Computed values

At the PBE+D3(BJ) level, orthorhombic magnesium copper oxide MgCuO2 (Amm2) shows a unit-cell volume (Z = 2) of 81.15 Å³.
According to r2SCAN+rVV10, Sr2HfTiO6 (I4/m) has a unit-cell volume (20 atoms) of 253.6 Å³.
According to r²SCAN, LiScF4 (I4/mcm) has a unit-cell volume of 248.2 Å³, a number of formula units Z of 4 and a volume per atom of 10.34 Å³.
According to OFR2, CaZrP (No. 129) has a unit-cell volume of 130.1 Å³ and a number of atoms in the cell of 6.
According to LDA, NiZnTe2 (R3m) has a unit-cell volume (hexagonal axes, 12 atoms) of 287.7 Å³.
At the PBE+D3(BJ) level, ordered In$_{0.25}$Ga$_{0.5}$Al$_{0.25}$Se (No. 156) shows a unit-cell volume of 410.4 Å³ and a number of atoms in the cell of 16.
According to vdW-DF2, Sc$_{6}$NiRu$_{2}$Ir$_{3}$ (No. 12) has a unit-cell volume (Z = 2) of 421.3 Å³ and a volume per atom of 17.55 Å³.
According to PBEsol, Pd$_{2}$LiBi (No. 225) has a unit-cell volume of 267.8 Å³ and a number of atoms in the cell of 16.
According to CHGNet 0.3.0+D3(BJ) (machine-learned potential), LiVF$_{6}$ (No. 12) has a unit-cell volume of 204.4 Å³ and a number of atoms in the cell of 16.
At the optB86b-vdW level, Rb$_{3}$Nb$_{2}$AsSe$_{11}$ (No. 9) shows a unit-cell volume of 1965 Å³ and a number of atoms in the cell of 68.
At the r²SCAN level, LaNiIn$_{4}$ (No. 63) shows a unit-cell volume of 551.5 Å³, a number of atoms in the cell of 24 and a volume per atom of 22.98 Å³.
According to PBEsol, BaPtGe (No. 187) has a unit-cell volume (3 atoms) of 76.95 Å³.
At the PBEsol level, Hf$_{4}$PbGe (No. 97) shows a unit-cell volume of 248.0 Å³ and a number of atoms in the cell of 12.
According to r²SCAN, Mg$_{4}$AgCu (No. 97) has a unit-cell volume (12 atoms) of 229.5 Å³ and a volume per atom of 19.13 Å³.
According to r²SCAN, LiSbO$_{3}$ (No. 12) has a unit-cell volume (20 atoms) of 232.0 Å³.
According to r²SCAN, HfV6Sn2Ge4 (P6/mmm) has a unit-cell volume of 209.0 Å³, a number of atoms in the cell of 13 and a volume per atom of 16.08 Å³.
At the PBE+D3(BJ) level, InGa$_{3}$Te$_{4}$ (No. 156) shows a unit-cell volume of 248.2 Å³, a number of formula units Z of 1 and a volume per atom of 31.02 Å³.
At the r2SCAN+rVV10 level, CuAsSe2 (Pca21) shows a unit-cell volume of 393.8 Å³ and a number of formula units Z of 4.
According to rigid-ion Morse (force field), Ba$_{3}$SnTi$_{2}$O$_{9}$ (No. 123) has a unit-cell volume (15 atoms) of 198.6 Å³.
At the PET-OMat-S (machine-learned potential) level, Ti$_{2}$Zn$_{3}$Rh$_{3}$ (No. 166) shows a unit-cell volume (hexagonal axes, 24 atoms) of 347.1 Å³.
At the r²SCAN level, Sr$_{3}$EuO$_{4}$ (No. 65) shows a unit-cell volume of 271.0 Å³, a number of atoms in the cell of 16 and a volume per atom of 16.94 Å³.
According to r²SCAN, ordered Hf$_{0.5}$Zr$_{1.5}$C (No. 44) has a unit-cell volume of 413.0 Å³ and a number of atoms in the cell of 24.
According to r²SCAN, LaZn$_{2}$GeC (No. 63) has a unit-cell volume (Z = 4) of 350.7 Å³.
According to r²SCAN, Hf$_{2}$NbNi$_{6}$Ga$_{3}$ (No. 71) has a unit-cell volume (Z = 2) of 323.3 Å³.